Calculated properties

Crystal & Symmetry & Case & Method & Remark & Result \\
\hline
Mg6Se5S & C2/m & Li on Mg's site, site 8j at 0.24 0.34 0.75 & r²SCAN with HSE06 band edges & further charges may be stable & unpaired-spin count for q = 0 1; unpaired-spin count for q = -1 0.00 \\
InSbO4 & P21/c & interstitial Sb & r²SCAN with HSE06 band edges & - & unpaired-spin count for q = +5 0.00; unpaired-spin count for q = +4 1; unpaired-spin count for q = +3 0.00 \\
Li2Ti6O13 & C2/m & Ti vacancy, site 4i at 0.23 0 0.77 & r²SCAN with HSE06 band edges & further charges may be stable & unpaired-spin count for q = +4 2; unpaired-spin count for q = +3 3; unpaired-spin count for q = +2 2; unpaired-spin count for q = -1 1; unpaired-spin count for q = -4 0.00 \\
NASICON-type BaZr4(PO4)6 & - & Ba self-interstitial & r²SCAN with HSE06 band edges & further charges may be stable & unpaired-spin count for q = +2 0.00; unpaired-spin count for q = +1 1 \\
CsTaB2O6 & Pmn21 & interstitial Cs & r²SCAN with HSE06 band edges & further charges may be stable & unpaired-spin count for q = +1 0.00; unpaired-spin count for q = 0 1 \\
Al2SiTe & I-42d & Al vacancy & r²SCAN+rVV10 with HSE06 band edges & - & unpaired-spin count for q = +1 0.00; unpaired-spin count for q = -1 0.00; unpaired-spin count for q = -2 1 \\
Bi4O7 & P-1, #2 & N dopant on an O site, site 2i at 0.11 0.91 0.77 & r²SCAN with HSE06 band edges & - & unpaired-spin count for q = +3 0.00; unpaired-spin count for q = +2 1; unpaired-spin count for q = +1 0.00; unpaired-spin count for q = -1 0.00 \\
CaC2O4 & Pmna, #53 & N dopant on an O site, site 8i at 0.18 0.05 0.39 & r²SCAN with HSE06 band edges & - & unpaired-spin count for q = +1 0.00; unpaired-spin count for q = 0 1; unpaired-spin count for q = -1 0.00 \\
ordered CdTe0.2S0.8 & I-4m2, #119 & N dopant on a Te site & r²SCAN+rVV10 with HSE06 band edges & further charges may be stable & unpaired-spin count for q = 0 1; unpaired-spin count for q = -1 0.00 \\
Na2Ga2GeO6 & C2/m, #12 & Al dopant on a Ge site & r²SCAN with HSE06 band edges & further charges may be stable & unpaired-spin count for q = 0 1; unpaired-spin count for q = -1 0.00 \\
Li7TaO6 & R3 & W on Ta's site & r²SCAN with HSE06 band edges & - & unpaired-spin count for q = +1 0.00; unpaired-spin count for q = 0 1; unpaired-spin count for q = -1 2; unpaired-spin count for q = -2 3 \\
Bi4(P2Se6)3 & P-1, #2 & As dopant on a Se site, site 2i at 0.39 0.83 0.93 & r²SCAN+rVV10 with HSE06 band edges & - & unpaired-spin count for q = +1 0.00; unpaired-spin count for q = 0 1; unpaired-spin count for q = -1 0.00 \\
MnP4 & Cc & interstitial H & r²SCAN with HSE06 band edges & - & unpaired-spin count for q = +1 0.00; unpaired-spin count for q = 0 1 \\
BiMgVO5 & P2_1/c, #14 & Al dopant on a Mg site & r²SCAN with HSE06 band edges & further charges may be stable & unpaired-spin count for q = +1 0.00; unpaired-spin count for q = 0 1 \\
orthorhombic MgSiN2 & Pna2_1, #33 & Mg on the Si site & r²SCAN with HSE06 band edges & - & unpaired-spin count for q = -1 1; unpaired-spin count for q = -2 0.00 \\
Sn3O4 & P4_2/mbc, #135 & vacant O site, site 8g at 0.33 0.83 0.25 & r²SCAN with HSE06 band edges & further charges may be stable & unpaired-spin count for q = +2 0.00; unpaired-spin count for q = +1 1; unpaired-spin count for q = 0 0.00; unpaired-spin count for q = -1 1; unpaired-spin count for q = -2 0.00 \\
Sr2Zn2O2SeS & P3m1, #156 & vacant S site & r²SCAN with HSE06 band edges & - & unpaired-spin count for q = +2 0.00; unpaired-spin count for q = 0 0.00; unpaired-spin count for q = -1 1; unpaired-spin count for q = -2 0.00 \\
monoclinic Ga2S3 & Cc, #9 & Sn dopant on a Ga site, site 4a at 0 0.07 0 & r²SCAN with HSE06 band edges & - & unpaired-spin count for q = +1 0.00; unpaired-spin count for q = 0 1; unpaired-spin count for q = -1 0.00 \\
MgPdPt2O6 & Cmmm, #65 & vacant Mg site & r²SCAN with HSE06 band edges & further charges may be stable & unpaired-spin count for q = 0 2; unpaired-spin count for q = -1 1; unpaired-spin count for q = -2 0.00 \\
Ta2Ni3S8 & Pbam, #55 & Mo dopant on a Ta site & r²SCAN with HSE06 band edges & further charges may be stable & unpaired-spin count for q = +1 0.00; unpaired-spin count for q = 0 1 \\
hexagonal Y2O2S & - & N dopant on a S site & r²SCAN with HSE06 band edges & - & unpaired-spin count for q = +1 2; unpaired-spin count for q = 0 1; unpaired-spin count for q = -1 0.00 \\
GaSe & C2/m & As on Se's site, site 4i at 0.34 0 0.32 & r²SCAN+rVV10 with HSE06 band edges & - & unpaired-spin count for q = 0 1; unpaired-spin count for q = -1 0.00 \\
ordered GaAs0.25P0.75 & P-43m, #215 & Eu dopant on a Ga site & r²SCAN with HSE06 band edges & - & unpaired-spin count for q = 0 6; unpaired-spin count for q = -1 7 \\
Cu2MgSiSeS3 & Cm, #8 & N dopant on a S site, site 2a at 0.89 0 0.73 & r²SCAN with HSE06 band edges & further charges may be stable & unpaired-spin count for q = 0 1; unpaired-spin count for q = -1 0.00 \\
Sc6TeO12 & R-3 & Te vacancy & r²SCAN with HSE06 band edges & further charges may be stable & unpaired-spin count for q = +4 0.00; unpaired-spin count for q = +3 1; unpaired-spin count for q = +2 0.00; unpaired-spin count for q = +1 1; unpaired-spin count for q = 0 0.00; unpaired-spin count for q = -1 1 \\
InAl2P3 & Cc & P on Al's site, site 4a at 0.0 0.42 1 & r²SCAN with HSE06 band edges & - & unpaired-spin count for q = +2 0.00; unpaired-spin count for q = +1 1; unpaired-spin count for q = 0 0.00; unpaired-spin count for q = -1 1 \\
scheelite-type KTcO4 & I4_1/a, #88 & Ba dopant on a K site & r²SCAN with HSE06 band edges & further charges may be stable; Its formation energy is below zero at every Fermi level, so either the crystal takes up this defect in bulk, or a competing phase that would limit it isn't listed & unpaired-spin count for q = +1 0.00; unpaired-spin count for q = 0 1 \\
KLi4NbO5 & P-1, #2 & vacant K site & r²SCAN with HSE06 band edges & further charges may be stable & unpaired-spin count for q = 0 1; unpaired-spin count for q = -1 0.00 \\
SrZn2As2 & P-3m1 & As vacancy & r²SCAN with HSE06 band edges & further charges may be stable & unpaired-spin count for q = +1 0.00; unpaired-spin count for q = -1 0.00; unpaired-spin count for q = -2 1 \\
chernovite (YAsO4) & - & Si dopant on an As site & r²SCAN with HSE06 band edges & further charges may be stable & unpaired-spin count for q = 0 1; unpaired-spin count for q = -1 0.00 \\
Ag2SnSeS2 & Cmc2_1, #36 & N dopant on a S site & r²SCAN+rVV10 with HSE06 band edges & - & unpaired-spin count for q = +1 2; unpaired-spin count for q = 0 1; unpaired-spin count for q = -1 0.00 \\
MgSc2S4 thiospinel & - & S self-interstitial & r²SCAN with HSE06 band edges & - & unpaired-spin count for q = +2 0.00; unpaired-spin count for q = +1 1; unpaired-spin count for q = 0 0.00; unpaired-spin count for q = -2 0.00 \\